wurtzite AlN [P63mc], C on N's site next to Ge on Al's site / HSE / pairing energy ((C_N–Ge_Al)^{+1} from C_N^{0} + Ge_Al^{+1}, energy cost of separating the pair): 0.65 eV / pairing energy ((C_N–Ge_Al)^{0} from C_N^{-1} + Ge_Al^{+1}, energy cost of separating the pair): 1.44 eV / pairing energy ((C_N–Ge_Al)^{-2} from C_N^{-1} + Ge_Al^{-1}, energy cost of separating the pair): 0.16 eV